Simulation summary

Formula, Space group, Functional, Remark, Result
SrLaCuSbO6, Pc, r²SCAN+U, -, unit-cell volume 257.4 Å³; number of formula units Z 2; volume per atom 12.87 Å³
Pd9Cu7, Pm-3m, r²SCAN, -, cell volume 215.8 Å³; number of formula units Z 1; volume per atom 13.49 Å³
AlIn3Ga4As6Sb2, Pm, PET-OMAD-S (machine-learned potential), -, unit cell volume 419.6 Å³; number of formula units Z 1
RhNaS2, R3m, HSE, -, unit cell volume (hexagonal axes) 214.2 Å³; number of atoms in the cell 12; volume per atom 17.85 Å³
Zn2Ge2Bi3As, C2, r²SCAN, -, volume of the unit cell (Z = 2) 465.2 Å³
CaLaY2Te4, Cmmm, r²SCAN, -, cell volume 496.9 Å³; number of formula units Z 2
AuSr2P, R-3m, M06-SX, -, "conventional cell volume (hexagonal axes, 12 atoms) 385.4 Å³; volume per atom 32.12 Å³"
PdRh2, P-3m1, r²SCAN+SOC, -, unit cell volume 42.35 Å³; number of atoms in the cell 3
NiFeCaAs2, I-4m2, GGA-PBEsol, not the ground state, unit cell volume 160.9 Å³; number of atoms in the cell 10; volume per atom 16.09 Å³
Co6MoW, P-6m2, SevenNet-0 (machine-learned potential), -, unit-cell volume 92.64 Å³; number of atoms in the cell 8
AlScO3, Imma, GGA-PBEsol, -, cell volume V (20 atoms) 189.6 Å³; volume per atom 9.482 Å³
Nowotny–Juza MgLiAs, -, GGA-PBEsol, -, cell volume (12 atoms) 233.0 Å³
Ti3ZrO8, C222, GFN1-xTB (tight binding), -, cell volume V 259.9 Å³; number of atoms in the cell 24
Sn2N2BrI, Pmm2, r²SCAN+D3(BJ), -, unit cell volume 135.9 Å³; number of formula units Z 1; volume per atom 22.64 Å³
Cu2MoTe4, I-42m, r²SCAN+rVV10, -, unit cell volume (Z = 2) 385.8 Å³
Al3InP2As2, Amm2, PET-OMat-S (machine-learned potential), -, cell volume 375.5 Å³; number of atoms in the cell 16; volume per atom 23.47 Å³